Simulation summary

crystal, symmetry, method, magnetic moment [μB per formula unit]
MgCrO4, I-4, r²SCAN+U, 0.00
RhSbS, P213, r²SCAN+rVV10, 0.00
Cu3CrTe4, P-43m, r2SCAN meta-GGA, 0.00
Li2OsSi, P4/nmm, r2SCAN meta-GGA, 0.00